Computed values

According to r2SCAN with HSE06 band edges, Zn-site Li in calcium copper zinc phosphide (Ca2CuZn2P3) (P63/mmc) (optimal growth conditions for forming the defect) (remark: Its formation energy is below zero at every Fermi level, so either the crystal takes up this defect in bulk, or a competing phase that would limit it isn't listed) has a formation energy with Fermi level at valence band top (charge 0) of -0.36 eV and a formation energy with Fermi level at valence band top (charge -1) of -0.35 eV.
According to r2SCAN with HSE06 band edges, the Ta vacancy in Ba3CdTa2O9 (barium cadmium tantalate) (P-3m1) (optimal growth conditions for forming the defect) has a formation energy with Fermi level at valence band top (charge -5) of 15.56 eV.
At the r2SCAN with HSE06 band edges level, the H vacancy in Cs3B6H12Se4Br (P63mc) (6c site (0.43, 0.57, 0.8), in equilibrium with the host's decomposition products) shows a formation energy with Fermi level at valence band top (charge +1) of -0.26 eV, a formation energy with Fermi level at valence band top (charge 0) of 1.87 eV and a formation energy with Fermi level at valence band top (charge -1) of 6.03 eV.
At the r2SCAN+rVV10 with HSE06 band edges level, Mg on Al's site in SrAl2Se4 (Cccm) (in the growth that favours it most) shows a formation energy with Fermi level at valence band top (charge +3) of 1.80 eV, a formation energy with Fermi level at valence band top (charge +1) of 1.23 eV, a formation energy with Fermi level at valence band top (charge 0) of 1.26 eV and a formation energy with Fermi level at valence band top (charge -1) of 2.04 eV.